DFT results

Q: What does r2SCAN give for Y2CoAs in Amm2?
A: The energy above hull is 97 meV/atom, the cohesive energy is 4.83 eV/atom, the states at Fermi level is 0.39 per eV per atom, the unenhanced Sommerfeld coefficient is 3.64 mJ/(mol K²) and the density is 5.98 g/cm³.